Nb2GaC MAX phase (P63/mmc) by DFT-r2SCAN => sum of the 0 K compliance matrix elements S11 and S12 3.75 1/TPa, compliance coefficient S13 (0 K) -1.86 1/TPa, compliance coefficient S33 (0 K) 5.38 1/TPa
Tb2FeC4 (Ibam) by DFT-r2SCAN => compliance coefficient S11 (0 K) 4.72 1/TPa, compliance coefficient S22 (0 K) 7.66 1/TPa, compliance coefficient S33 (0 K) 3.12 1/TPa, compliance coefficient S12 (0 K) -3.24 1/TPa, compliance coefficient S13 (0 K) -0.04 1/TPa, compliance coefficient S23 (0 K) -1.02 1/TPa
tetragonal CaMnGe (P4/nmm) by DFT-r2SCAN => sum of the 0 K compliance matrix elements S11 and S12 9.56 1/TPa, compliance coefficient S13 (0 K) -3.82 1/TPa, compliance coefficient S33 (0 K) 14.2 1/TPa